Computed values

## ordered InAs0.75P0.25 (P-43m)
r²SCAN+rVV10 results
m*_DOS (electrons): 0.028 mₑ
300 K effective density of conduction-band states NC: 1.2e+17 per cm³
spacing of the two lowest CBs: 1.28 eV
hole mass: 0.44 mₑ
mdh*: 1.4 mₑ
valence-band effective DOS at room temperature: 4e+19 per cm³

## Mg3Co3(AsO4)4 (P21/c)
r²SCAN+U results
m*_DOS (electrons): 1.3 mₑ
300 K effective density of conduction-band states NC: 3.9e+19 per cm³
separation between the lowest conduction band and the next one of the same spin: 0.00 eV
hole mass: 46 mₑ
mdh*: 15 mₑ
valence-band effective DOS at room temperature: 1.5e+21 per cm³

## Br6GeK2Pb (R3)
r²SCAN+rVV10 results
m*_DOS (electrons): 1.3 mₑ
300 K effective density of conduction-band states NC: 3.6e+19 per cm³
spacing of the two lowest CBs: 0.00 eV
hole mass: 0.28 mₑ
mdh*: 0.27 mₑ
valence-band effective DOS at room temperature: 3.5e+18 per cm³

## B2K2O10Se3 (Pnma)
DFT (r2SCAN) results
m*_DOS (electrons): 5.5 mₑ
300 K effective density of conduction-band states NC: 3.2e+20 per cm³
spacing of the two lowest CBs: 0.00 eV
hole mass: 8.1 mₑ
mdh*: 8.6 mₑ
valence-band effective DOS at room temperature: 6.4e+20 per cm³

## FePd3S6Tl2 (P-3m1)
DFT (r2SCAN) results
m*_DOS (electrons): 2.3 mₑ
300 K effective density of conduction-band states NC: 8.9e+19 per cm³
separation between the lowest conduction band and the next one of the same spin: 0.03 eV
hole mass: 4.5 mₑ
mdh*: 6.3 mₑ
valence-band effective DOS at room temperature: 3.9e+20 per cm³

## C11H10N2O2 (Cc)
r²SCAN+rVV10 results
m*_DOS (electrons): 7.6 mₑ
300 K effective density of conduction-band states NC: 5.2e+20 per cm³
spacing of the two lowest CBs: 0.25 eV
hole mass: 13 mₑ
mdh*: 12 mₑ
valence-band effective DOS at room temperature: 1.1e+21 per cm³

## C14H12ClCuN2O4 (C2/c)
r²SCAN+rVV10 results
m*_DOS (electrons): 5.8 mₑ
300 K effective density of conduction-band states NC: 3.5e+20 per cm³
spacing of the two lowest CBs: 0.00 eV
mdh*: 30 mₑ
valence-band effective DOS at room temperature: 4.1e+21 per cm³
energy offset between the first and second valence bands: 0.00 eV

## At4Cs2Eu (I4/mmm)
r²SCAN+rVV10 results
m*_DOS (electrons): 0.28 mₑ
300 K effective density of conduction-band states NC: 3.8e+18 per cm³
separation between the lowest conduction band and the next one of the same spin: 0.13 eV
mdh*: 37 mₑ
valence-band effective DOS at room temperature: 5.6e+21 per cm³
spacing between the uppermost valence band and the next one of like spin: 0.00 eV

## ClCsNa2Te (Cmcm)
r²SCAN+rVV10 results
m*_DOS (electrons): 0.30 mₑ
300 K effective density of conduction-band states NC: 4.1e+18 per cm³
spacing of the two lowest CBs: 1.23 eV
hole mass: 1.3 mₑ
mdh*: 2.8 mₑ
valence-band effective DOS at room temperature: 1.2e+20 per cm³

## C12H20O4 (P21)
r²SCAN+rVV10 results
m*_DOS (electrons): 2.9 mₑ
300 K effective density of conduction-band states NC: 1.2e+20 per cm³
spacing of the two lowest CBs: 0.17 eV
hole mass: 2.3 mₑ
mdh*: 2.7 mₑ
valence-band effective DOS at room temperature: 1.1e+20 per cm³

## C16H12N2S2 (P21/m)
r²SCAN+rVV10 results
m*_DOS (electrons): 5.2 mₑ
300 K effective density of conduction-band states NC: 3e+20 per cm³
spacing of the two lowest CBs: 0.00 eV
hole mass: 2.6 mₑ
mdh*: 2.8 mₑ
valence-band effective DOS at room temperature: 1.2e+20 per cm³

## CoSi64 (R-3m)
DFT (r2SCAN) results
m*_DOS (electrons): 1.2 mₑ
300 K effective density of conduction-band states NC: 3.2e+19 per cm³
separation between the lowest conduction band and the next one of the same spin: 0.00 eV
energy offset to the CBM of the other spin channel: 0.01 eV
hole mass: 0.56 mₑ
mdh*: 1.7 mₑ

## CrF6In2Zn (I4/mmm)
r²SCAN+U results
m*_DOS (electrons): 0.53 mₑ
300 K effective density of conduction-band states NC: 9.6e+18 per cm³
separation between the lowest conduction band and the next one of the same spin: 0.77 eV
energy offset to the CBM of the other spin channel: 0.09 eV
hole mass: 3.1 mₑ
mdh*: 2.3 mₑ

## Br10NiSc6 (P-1)
r²SCAN+rVV10 results
m*_DOS (electrons): 2.5 mₑ
300 K effective density of conduction-band states NC: 1e+20 per cm³
spacing of the two lowest CBs: 0.00 eV
hole mass: 2.4 mₑ
mdh*: 3.4 mₑ
valence-band effective DOS at room temperature: 1.6e+20 per cm³

## CrCu3Li4O8 (R-3m)
DFT (r2SCAN) results
m*_DOS (electrons): 4.0 mₑ
300 K effective density of conduction-band states NC: 2e+20 per cm³
separation between the lowest conduction band and the next one of the same spin: 0.09 eV
hole mass: 2.9 mₑ
mdh*: 12 mₑ
valence-band effective DOS at room temperature: 1.1e+21 per cm³

## AlAsS3 (C2/m)
r²SCAN+rVV10 results
m*_DOS (electrons): 1.4 mₑ
300 K effective density of conduction-band states NC: 4.4e+19 per cm³
spacing of the two lowest CBs: 0.06 eV
hole mass: 1.1 mₑ
mdh*: 4.7 mₑ
valence-band effective DOS at room temperature: 2.6e+20 per cm³

## Cl8MnPb2Sn (P2/m)
r²SCAN+U+rVV10 results
m*_DOS (electrons): 2.3 mₑ
300 K effective density of conduction-band states NC: 9e+19 per cm³
separation between the lowest conduction band and the next one of the same spin: 0.04 eV
hole mass: 1.7 mₑ
mdh*: 2.5 mₑ
valence-band effective DOS at room temperature: 9.7e+19 per cm³

## As2Na2Si (Ibam)
DFT (r2SCAN) results
m*_DOS (electrons): 1.2 mₑ
300 K effective density of conduction-band states NC: 3.1e+19 per cm³
spacing of the two lowest CBs: 0.79 eV
hole mass: 1.3 mₑ
mdh*: 2.4 mₑ
valence-band effective DOS at room temperature: 9.3e+19 per cm³

## La2MgNiO6 (C2/m)
r²SCAN+U results
m*_DOS (electrons): 1.3 mₑ
300 K effective density of conduction-band states NC: 3.8e+19 per cm³
spacing of the two lowest CBs: 0.77 eV
hole mass: 2.8 mₑ
mdh*: 4.2 mₑ
valence-band effective DOS at room temperature: 2.1e+20 per cm³

## DySe6Tl3Y2 (C2/m)
r²SCAN+rVV10 results
m*_DOS (electrons): 3.3 mₑ
300 K effective density of conduction-band states NC: 1.5e+20 per cm³
spacing of the two lowest CBs: 0.01 eV
hole mass: 0.28 mₑ
mdh*: 0.31 mₑ
valence-band effective DOS at room temperature: 4.3e+18 per cm³

## langasite-type Fe3O14Si2Sr3Ta
r²SCAN+U results
m*_DOS (electrons): 5.8 mₑ
300 K effective density of conduction-band states NC: 3.5e+20 per cm³
separation between the lowest conduction band and the next one of the same spin: 0.00 eV
energy offset to the CBM of the other spin channel: 0.11 eV
hole mass: 5.4 mₑ
mdh*: 2.8 mₑ

## BiIn2SbO8 (Cmmm)
DFT (r2SCAN) results
m*_DOS (electrons): 0.17 mₑ
300 K effective density of conduction-band states NC: 1.8e+18 per cm³
spacing of the two lowest CBs: 4.02 eV
hole mass: 1.8 mₑ
mdh*: 1.8 mₑ
valence-band effective DOS at room temperature: 5.9e+19 per cm³

## Br6CaNaSc (P-31c)
r²SCAN+rVV10 results
m*_DOS (electrons): 16 mₑ
300 K effective density of conduction-band states NC: 1.7e+21 per cm³
spacing of the two lowest CBs: 0.00 eV
hole mass: 1.9 mₑ
mdh*: 3.2 mₑ
valence-band effective DOS at room temperature: 1.4e+20 per cm³

## BaGd2Cl8 (C2/m)
r²SCAN+rVV10 results
m*_DOS (electrons): 48 mₑ
300 K effective density of conduction-band states NC: 8.3e+21 per cm³
separation between the lowest conduction band and the next one of the same spin: 0.00 eV
energy offset to the CBM of the other spin channel: 0.80 eV
hole mass: 2.9 mₑ
mdh*: 4.3 mₑ

## weberite-type Ag2AlF7Zn
DFT (r2SCAN) results
m*_DOS (electrons): 0.54 mₑ
300 K effective density of conduction-band states NC: 9.9e+18 per cm³
spacing of the two lowest CBs: 3.29 eV
hole mass: 27 mₑ
mdh*: 21 mₑ
valence-band effective DOS at room temperature: 2.4e+21 per cm³

## Na2Ni2S4Zr (P-1)
DFT (r2SCAN) results
m*_DOS (electrons): 0.69 mₑ
300 K effective density of conduction-band states NC: 1.4e+19 per cm³
separation between the lowest conduction band and the next one of the same spin: 0.17 eV
hole mass: 0.82 mₑ
mdh*: 4.4 mₑ
valence-band effective DOS at room temperature: 2.3e+20 per cm³

## CeNa2PrSe4 (P2/m)
r²SCAN+rVV10 results
m*_DOS (electrons): 1.3 mₑ
300 K effective density of conduction-band states NC: 3.6e+19 per cm³
separation between the lowest conduction band and the next one of the same spin: 0.00 eV
mdh*: 28 mₑ
valence-band effective DOS at room temperature: 3.7e+21 per cm³
spacing between the uppermost valence band and the next one of like spin: 1.46 eV

## BeIn2Se4 (I-4)
r²SCAN+rVV10 results
m*_DOS (electrons): 0.19 mₑ
300 K effective density of conduction-band states NC: 2.1e+18 per cm³
spacing of the two lowest CBs: 0.96 eV
hole mass: 0.66 mₑ
mdh*: 1.8 mₑ
valence-band effective DOS at room temperature: 6.2e+19 per cm³

## F5NiY (C2/c)
r²SCAN+U results
m*_DOS (electrons): 19 mₑ
300 K effective density of conduction-band states NC: 2.1e+21 per cm³
separation between the lowest conduction band and the next one of the same spin: 0.24 eV
hole mass: 37 mₑ
mdh*: 23 mₑ
valence-band effective DOS at room temperature: 2.7e+21 per cm³

## AlCoLi2O4 (C2/m)
r²SCAN+U results
m*_DOS (electrons): 4.0 mₑ
300 K effective density of conduction-band states NC: 2e+20 per cm³
spacing of the two lowest CBs: 0.41 eV
hole mass: 5.1 mₑ
mdh*: 5.7 mₑ
valence-band effective DOS at room temperature: 3.4e+20 per cm³

## C13H7F4N (P21)
r²SCAN+rVV10 results
m*_DOS (electrons): 8.3 mₑ
300 K effective density of conduction-band states NC: 6e+20 per cm³
spacing of the two lowest CBs: 0.00 eV
hole mass: 4.9 mₑ
mdh*: 7.3 mₑ
valence-band effective DOS at room temperature: 5e+20 per cm³

## AgBiW2O8 (silver bismuth tungstate) (I-4)
DFT (r2SCAN) results
m*_DOS (electrons): 4.9 mₑ
300 K effective density of conduction-band states NC: 2.8e+20 per cm³
spacing of the two lowest CBs: 0.71 eV
hole mass: 12 mₑ
mdh*: 20 mₑ
valence-band effective DOS at room temperature: 2.2e+21 per cm³